First-principles data

Compound, Space group, Case, Theory, Remark, Result
Zn3(OH)2F4, #58, -, r2SCAN, -, mean atomic volume 10 Å³/atom
a-ZnSnO (atomic ratio Zn:Sn:O = 20:20:60), -, fluorine interstitial, HSE06, this method failed its lab check; a learned potential made the glass; the carrier often lies away from the defect, site-to-site standard deviation of the ε(0/-1) transition level relative to the valence band maximum 0.16 eV
La2Pt8Sb, Amm2, -, r2SCAN, -, La 5d orbital occupancy per atom 2.0; centroid of the occupied La 5d PDOS (E_F = 0) -3.26 eV; La 4f orbital occupancy per atom 0.2; centroid of the occupied La 4f PDOS (E_F = 0) -2.27 eV; Pt 5d orbital occupancy per atom 9.0; centroid of the occupied Pt 5d PDOS (E_F = 0) -3.35 eV
film of MnPt(110) [P4/mmm] on TaB2(0001) [P6/mmm], -, -, r2SCAN+rVV10, -, work of separation W_sep 5.01 J/m²; shortest interfacial contact distance 2.66 Å; contact potential difference Φ(film) − Φ(substrate) -0.35 eV